Computed values

r2SCAN meta-GGA predicts that Mg4MoW3N8 (space group #44) has an average bond length from W to its 6 closest atoms of 2.124 Å.